DFT results

hybrid DFT (HSE06) predicts that Cs3PdH3 (P4/mmm) has a theoretical minimum direct band gap of 2.00 eV.
hybrid DFT (HSE06) predicts that Rb2LiGaF6 (Fm-3m) has a theoretical minimum direct band gap of 8.85 eV.
hybrid DFT (HSE06) predicts that Cd1 K1 Sb1 (P63/mmc, hexagonal) has a theoretical minimum direct band gap of 0.76 eV.
hybrid DFT (HSE06) gives K1 O4 Sn1 V1 (Cmcm, orthorhombic) a theoretical minimum direct band gap of 3.11 eV.
hybrid DFT (HSE06) predicts that In3 Se4 Tl1 (I422, tetragonal) has a theoretical minimum direct band gap of 0.75 eV.
hybrid DFT (HSE06) predicts that Ba1 In1 O1 Sb1 (Pmn21, orthorhombic) has a theoretical minimum direct band gap of 1.65 eV and a theoretical energy gap including spin-orbit interaction of 1.54 eV.
hybrid DFT (HSE06) gives K1 La1 Se2 (R-3m, rhombohedral) a theoretical minimum direct band gap of 3.41 eV.
DFT (r2SCAN) predicts that Li10N3Br (P-6m2) has a theoretical minimum direct band gap of 2.22 eV.
HSEsol predicts that Na1 Se2 Y1 (R-3m, rhombohedral) has a theoretical minimum direct band gap of 3.66 eV, a density of 4.50 g/cm3 and a decomposition energy ΔEd (compound minus competing phases) of -146 meV/atom.
r²SCAN+rVV10 gives F6 Fe1 V1 (P2/c, monoclinic) a theoretical minimum direct band gap of 0.56 eV.
hybrid DFT (HSE06) predicts that Ca3 Na2 Sb4 (P21, monoclinic) has a theoretical minimum direct band gap of 1.09 eV.
hybrid DFT (HSE06) gives Ge1 Hf3 O8 (I-42m, tetragonal) a theoretical minimum direct band gap of 6.57 eV, a theoretical energy gap including spin-orbit interaction of 6.37 eV, a density of 9.44 g/cm3 and a decomposition energy ΔEd (compound minus competing phases) of 16 meV/atom.
hybrid DFT (HSE06) predicts that thenardite-type cadmium orthosilicate has a theoretical minimum direct band gap of 3.32 eV.
hybrid DFT (HSE06) gives Al1 Cd2 Sb1 Se2 (Pmn21, orthorhombic) a theoretical minimum direct band gap of 1.05 eV and a density of 5.08 g/cm3.
hybrid DFT (HSE06) predicts that Cl6 Co1 Cs3 (Fm-3m, cubic) has a theoretical minimum direct band gap of 3.71 eV.
hybrid DFT (HSE06) predicts that TlInSnTe4 (I-4) has a theoretical minimum direct band gap of 1.75 eV.
DFT (LDA) gives Br5 Ir1 S1 (P-1, triclinic) a theoretical minimum direct band gap of 0.83 eV.
hybrid DFT (HSE06) gives Br4 In1 Li2 Rb1 (Amm2, orthorhombic) a theoretical minimum direct band gap of 4.29 eV.
DFT (r2SCAN) gives Ca5 H12 Os2 (Cm, monoclinic) a theoretical minimum direct band gap of 0.48 eV.
hybrid DFT (HSE06) gives NaMoO3F (C2/m) a theoretical minimum direct band gap of 4.94 eV, a density of 3.40 g/cm3 and a decomposition energy ΔEd (compound minus competing phases) of 6 meV/atom.
hybrid DFT (HSE06) gives thallium hexachlorohafnate (Fm-3m, cubic) a theoretical minimum direct band gap of 5.25 eV.
hybrid DFT (HSE06) gives Rb4Pb3Sn (P-43n) a theoretical minimum direct band gap of 1.01 eV.
hybrid DFT (HSE06) predicts that MgB2C2 (I4/mcm) has a theoretical minimum direct band gap of 2.02 eV.
hybrid DFT (HSE06) gives Cu1 Rb1 Te1 (P63/mmc, hexagonal) a theoretical minimum direct band gap of 1.51 eV.
DFT (r2SCAN) gives B1 Ca1 O4 Y1 (R32, rhombohedral) a theoretical minimum direct band gap of 4.82 eV.
hybrid DFT (HSE06) predicts that Lu1 N1 O2 Th1 (P3m1, trigonal) has a theoretical minimum direct band gap of 4.38 eV and a density of 10.12 g/cm3.
DFT (r2SCAN) gives Br2 F4 Ir1 K1 (C2/c, monoclinic) a theoretical minimum direct band gap of 0.21 eV.
r²SCAN+rVV10 gives PF3·H2O (P21) a theoretical minimum direct band gap of 5.57 eV.
r²SCAN+rVV10 predicts that O7 Pb3 Ti2 (Imm2, orthorhombic) has a theoretical minimum direct band gap of 2.74 eV.
hybrid DFT (HSE06) gives Br2 Hg1 Li2 S1 (Cmc21, orthorhombic) a theoretical minimum direct band gap of 4.64 eV.
DFT (r2SCAN) predicts that O6 Ra2 Sb1 Sc1 (Fm-3m, cubic) has a theoretical minimum direct band gap of 3.91 eV.
hybrid DFT (HSE06) predicts that Ac3 N1 S3 (R3c, rhombohedral) has a theoretical minimum direct band gap of 3.31 eV.